DFT results

Zr2FeNiIr2Al2 [P-4m2] by r2SCAN -> unit-cell volume 120.8 Å³, number of atoms in the cell 8
Y4HfN5 [I4/m] by PBEsol -> volume of the unit cell 270.9 Å³, number of formula units Z 2
K2PtSb2 [Cmcm] by PET-MAD-S 1.6 (machine-learned potential) -> cell volume V (20 atoms) 655.6 Å³, volume per atom 32.78 Å³
Rb2NaAs7 [P1] by r2SCAN -> cell volume V (Z = 1) 335.7 Å³